DFT results

EuTiN2 [R-3m] / r2SCAN / rigidity modulus 128 GPa / elastic modulus 314 GPa
Ba2O6PbTi [Amm2] / PBE0 / theoretical direct band gap 3.222 eV